DFT results

Within SCAN, cubic K3SbS4 [I-43m] is found to have a cell volume V of 459.3 Å³ and a number of formula units Z of 2.
Within MACE-MPA-0 (machine-learned potential), YScTa2O8 [P2] is found to have a unit cell volume of 151.2 Å³, a number of atoms in the cell of 12 and a volume per atom of 12.60 Å³.
YRu2Si2 [I4/mmm] was studied in PET-OMat-S (machine-learned potential), where its conventional cell volume (Z = 2) equals 167.2 Å³.
Within DFT-PBEsol, orthorhombic Fe2CaSi2 [Fmmm] is found to have a unit-cell volume of 296.8 Å³ and a number of formula units Z of 4.
tetragonal Pd6FeTm [P4/mmm] was studied in DFT-r2SCAN, where its unit cell volume equals 248.2 Å³ and its number of atoms in the cell equals 16.
Within r2SCAN+rVV10, orthorhombic Bi2Cd [Pnnm] is found to have a conventional cell volume of 182.9 Å³ and a number of formula units Z of 2.
monoclinic La4SeS3O4 [Cm] was studied in DFT-PBEsol, where its unit-cell volume equals 460.8 Å³ and its number of formula units Z equals 2.
Within DFT-PBEsol, orthorhombic SnCoCuSe4 [Imma] is found to have a unit cell volume of 570.6 Å³ and a number of formula units Z of 4.
Within DFT-r2SCAN, monoclinic Ge7Sn [Cm] is found to have a volume of the conventional unit cell of 388.8 Å³ and a number of atoms in the cell of 16.
cubic Hf5SiN8 [F-43m] was studied in revPBE, where its unit cell volume equals 708.9 Å³ and its number of formula units Z equals 4.
cubic SnCu4Pd [F-43m] was studied in MS1, where its unit cell volume (24 atoms) equals 320.4 Å³.
orthorhombic NaBCl4 [Cmcm] was studied in PBE+D3(BJ), where its cell volume equals 559.2 Å³ and its number of atoms in the cell equals 24.
Within DFT-HSE06, Mg3La2Ag [Pmm2] is found to have a volume of the unit cell (6 atoms) of 164.3 Å³ and a volume per atom of 27.39 Å³.
Within DFT-r2SCAN, cubic Al4Ni13Y6 [Im-3m] is found to have a unit cell volume (46 atoms) of 713.5 Å³.
Within DFT-r2SCAN, cubic GaIrTaLi [F-43m] is found to have a cell volume of 229.0 Å³, a number of formula units Z of 4 and a volume per atom of 14.31 Å³.
Within revTPSS, KLaTi2O6 [P4/mmm] is found to have a conventional cell volume of 120.9 Å³ and a number of formula units Z of 1.